Sr2Li2CoO2S2 (I4/mmm)
functional: PBEsol
unit cell volume: 277.1 Å³
number of atoms in the cell: 18